hybrid DFT (HSE06) run on In₃NAs₂ (Imm2) finished: unit-cell volume = 280.0 Å³, number of formula units Z = 2
DFT (r2SCAN) run on PdPt3Se8 (R-3) finished: unit-cell volume (hexagonal axes) = 712.4 Å³, number of atoms in the cell = 36